DFT results

compound	method	relative volume change upon formation from the pure elements [%]	heat of formation [eV/atom]	energy above competing phases [eV/atom]
Ni2Al3 with Co on 3 of 8 Ni sites	DFT (r2SCAN)	-2.32	-0.542	0.039